Compound & Space group & System & Theory & Seebeck coefficient at 600 K (doping 1e+18 per cm³) [μV/K] & Seebeck coefficient at 600 K (doping 1e+19 per cm³) [μV/K] & Seebeck coefficient at 600 K (doping 1e+20 per cm³) [μV/K] & Seebeck coefficient at 600 K (doping 1e+21 per cm³) [μV/K] \\
\hline
rock-salt NaCl & Fm-3m & holes & r2SCAN+SOC & 823 & 625 & 428 & 244 \\